Calculated properties

Compound & Space group & Method & Magnetisation [T] & Spin polarisation at Fermi level [%] \\
\hline
Ni$_{6}$Zn$_{2}$N & P4/mmm & DFT (r2SCAN) & 0.16 & 6 \\